Calculated properties

Compound  Space group  Method  Result
HfTiN2  R3m  DFT (PBEsol)  unit-cell volume (hexagonal axes) 157.1 Å³; number of atoms in the cell 12
tetragonal HfTa2Mo  P4/mmm  DFT (r2SCAN)  unit-cell volume 73.44 Å³; number of atoms in the cell 4
InGa3P2As2  R3m  DFT (PBEsol)  unit-cell volume (hexagonal axes, 24 atoms) 543.7 Å³
monoclinic Ga2Al2AsSb3  Pm  DFT (PBEsol)  unit-cell volume 217.9 Å³; number of formula units Z 1; volume per atom 27.23 Å³
rhombohedral YHF  R-3m  r2SCAN+rVV10  unit-cell volume (hexagonal axes, 18 atoms) 223.6 Å³
orthorhombic BiCuS  Pnma  DFT (r2SCAN)  unit-cell volume 286.6 Å³; number of formula units Z 4
KAgCmTe3  Cmcm  r2SCAN+rVV10  unit-cell volume 777.6 Å³; number of atoms in the cell 24
rock-salt PbSe  Fm-3m  r2SCANh  unit-cell volume 235.0 Å³; number of formula units Z 4
orthorhombic TiZrB2  Amm2  vdW-DF-cx  unit-cell volume 95.68 Å³; number of formula units Z 2
tetragonal Cu8Ga  I4/mmm  MACE-MPA-0 (machine-learned potential)  unit-cell volume 221.4 Å³; number of atoms in the cell 18; volume per atom 12.30 Å³
hexagonal Zn4InGaO7  P6_3/mmc  DFT (r2SCAN)  unit-cell volume 305.8 Å³; number of formula units Z 2; volume per atom 11.76 Å³
MgNbVO6  Cm  PET-OMat-S (machine-learned potential)  unit-cell volume (18 atoms) 220.7 Å³